Simulation summary

formula & space group & case & method & remark & result \\
\hline
perovskite CaHfS$_{3}$ & - & vacant sulfur site, direct coordinates 0.47 0.25 0.62, Wyckoff symbol 4c & r2SCAN with HSE06 band edges & further charges may be stable & unpaired electrons (charge +2) 0.00; unpaired electrons (charge +1) 1 \\
Pd$_{3}$SrTe & I4mm, No. 107 & - & DFT-r2SCAN & - & resistivity times mean free path along worst axis 16.1 ×10⁻¹⁶ Ω m² \\
Ba8In2Sn & C2/m & - & DFT-r2SCAN & - & electrons per atom (filled shells, Sn 5s) 1.8; band centre from the Fermi level (filled shells, Sn 5s) -6.69 eV; electrons per atom (filled shells, Sn 5p) 4.2; band centre from the Fermi level (filled shells, Sn 5p) -1.34 eV \\
N$_{6}$Ta$_{3}$Y & P2$_{1}$/m, No. 11 & vacant yttrium site, μ$_{i}$ fixed by the host's decomposition phases & r2SCAN with HSE06 band edges & further charges may be stable & formation energy with Fermi level in mid gap 2.88 eV \\
As$_{2}$MgO$_{8}$Sn & C2/m, No. 12 & - & DFT-r2SCAN & - & elastic constant (C11) 108 GPa; elastic constant (C12) 71.1 GPa; elastic constant (C13) 37.2 GPa; elastic constant (C22) 256 GPa; elastic constant (C23) 43.3 GPa; elastic constant (C33) 117 GPa \\
MgPd$_{5}$Zr$_{4}$ & P4/mmm, No. 123 & - & DFT-r2SCAN & - & wavelength (dip in reflectance) 420 nm; reflectance (dip in reflectance) 28 % \\
Pm-3n Nb3Sn(100) on Fm-3m MnSe(100) & - & - & r2SCAN+rVV10 & this method failed a lab check: work of separation & work of separation 1.65 J/m² \\
F$_{6}$MoNa$_{2}$Tl & P2$_{1}$/c, No. 14 & - & r2SCAN+U & - & mean spins with what they induce (Mo) 3 μB \\